r2SCAN run on tetragonal Pd2SrB2C in #139 finished: wavelength (dip in reflectance) = 610 nm, reflectance (dip in reflectance) = 40 %